At the r2SCAN + SOC level, free holes in KTmS2 (#166) shows a Seebeck coefficient at 300 K (doping 1e+18 per cm³) of 499 μV/K, a Seebeck coefficient at 300 K (doping 1e+19 per cm³) of 307 μV/K, a Seebeck coefficient at 300 K (doping 1e+20 per cm³) of 153 μV/K and a Seebeck coefficient at 300 K (doping 1e+21 per cm³) of 47 μV/K.